Calculated properties

When Cu2La (No. 191) (uniaxial ε_[0001] = +2.4%, ε⊥ = 0) is calculated with r²SCAN, the resistivity–mean free path product in the basal plane is 10.12 10⁻¹⁶ Ω m², the ρλ along the c-axis is 16.11 10⁻¹⁶ Ω m², the E(ε) − E(0) is 2.688 meV/atom and the applied uniaxial stress (σ > 0 for tension) is 1.825 GPa.
We ran GGA-PBE on the (101) surface of Th2Au (I4/mcm) and found that its surface energy γ is 1.1 J/m^2.
We ran r²SCAN on AlBa4Si3 (No. 26) and found that its ρ is 4.17 g/cc, its energy relative to the most stable decomposition products is 32 meV/atom, its cohesive energy of the solid is 3.67 eV per atom and its density of states at the Fermi level is 0.34 per eV per atom.
We ran revTPSS on VTa2B6 (No. 166) and found that its calculated band gap Eg is 0.0 eV.
When a freestanding sheet of SnMgS2 (uniaxial Δa/a0 = +2%, with a the shortest lattice vector) is calculated with HSE06@PBE, the calculated band gap Eg is 2.2 eV.
We ran r²SCAN on Mg2CaSb2 (No. 164) and found that its ε_elec from r2SCAN is 8.90.
We ran r²SCAN on AlRuO4 (I41md) and found that its max. atomic moment is 1.41 μB, its saturation magnetisation μ_0M_s is 0.00 T and its energy advantage of parallel spin alignment over the best alternative arrangement is -222 meV per magnetic atom.
When K2PtC2 (P-3m1) is calculated with WC, the mean atomic volume is 23 Å^3/atom.
We ran r²SCAN on PaTaN3 (Pnma) and found that its net spin moment is 0.0 μ_B/atom.
We ran r²SCAN on OsSr2O5 (No. 15) and found that its max. atomic moment is 0.80 μB, its saturation magnetisation μ_0M_s is 0.00 T and its energy advantage of parallel spin alignment over the best alternative arrangement is -18 meV per magnetic atom.
When CdSiAs2 (cadmium silicon diarsenide) (No. 33) is calculated with a fit to the RPA's screening (on r²SCAN's bands), the inverse screening length μ is 1.20 Å⁻¹.
We ran LDA on a freestanding sheet of Al2TeSe (No. 160) (N = 2 layers) and found that its cleavage energy Ecl is 0.2 J/m^2.